r2SCAN run on Fe2P-type GePt2 (P-62m) finished: total spin moment = 0.00 μB per formula unit
MS-B86bl run on MgCoIrSn (F-43m) (remark: other calculations of this phase find no net moment) finished: total spin moment = 1.06 μB per formula unit